DFT results

Calculations on Mo3Rh4Ir (space group Cmm2) with r2SCAN+rVV10 yield a unit-cell volume (16 atoms) of 229.4 Å³.
Calculations on Pt2SnBi (space group P-6m2) with DFT-PBEsol yield a unit-cell volume (Z = 1) of 85.19 Å³.